{"formula": "TiTaFe2", "sg": "Fm-3m", "xc": "DFT (r2SCAN)", "remark": "doubtful", "total magnetic moment [μB per formula unit]": 1.07}
{"formula": "Ti3TaCo8", "sg": "R3m", "xc": "DFT (r2SCAN)", "total magnetic moment [μB per formula unit]": 8.70}
{"formula": "K3Cu2RhCl9", "sg": "P-3m1", "xc": "DFT (r2SCAN)", "total magnetic moment [μB per formula unit]": 1.00}
{"formula": "Pu2Ni2Sn", "sg": "P4/mbm", "xc": "DFT (r2SCAN)", "total magnetic moment [μB per formula unit]": 0.00}
{"formula": "CrTiNbN3", "sg": "P3m1", "xc": "optB88-vdW", "remark": "another spin order may be lower", "total magnetic moment [μB per formula unit]": 2.26}
{"formula": "Na2NdPd2", "sg": "P4/mbm", "xc": "DFT (r2SCAN)", "remark": "4f moments left out", "total magnetic moment [μB per formula unit]": 0.00}
{"formula": "Co3AgCu3", "sg": "Cm", "xc": "v2-sregTM", "remark": "another spin order may be lower", "total magnetic moment [μB per formula unit]": 5.05}
{"formula": "In2CrTe6", "sg": "P-3m1", "xc": "r2SCAN+rVV10", "total magnetic moment [μB per formula unit]": 3.51}
{"formula": "CoNi7", "sg": "Fm-3m", "xc": "DFT (r2SCAN)", "total magnetic moment [μB per formula unit]": 7.11}
{"formula": "Nb3TeIBr3Cl3", "sg": "Cm", "xc": "r2SCAN+rVV10", "total magnetic moment [μB per formula unit]": 0.00}
{"formula": "Li2CoTiO4", "sg": "P2/m", "xc": "DFT (r2SCAN)", "remark": "other calculations of this phase find no net moment", "total magnetic moment [μB per formula unit]": 2.99}
{"formula": "IrCo4Ni3", "sg": "P3m1", "xc": "vdW-DF", "remark": "another spin order may be lower", "total magnetic moment [μB per formula unit]": 8.62}
{"formula": "Cu3Co3Te2O12", "sg": "I213", "xc": "r2SCAN+U", "total magnetic moment [μB per formula unit]": 3.0}
{"formula": "FePt3Au2", "sg": "C2/m", "xc": "DFT-PBEsol", "remark": "another spin order may be lower", "total magnetic moment [μB per formula unit]": 3.80}
{"formula": "CsMoCl4", "sg": "Cmcm", "xc": "r2SCAN+U", "total magnetic moment [μB per formula unit]": 0.00}
{"formula": "Ca2YH7", "sg": "P-3m1", "xc": "r2SCANh", "total magnetic moment [μB per formula unit]": 0.00}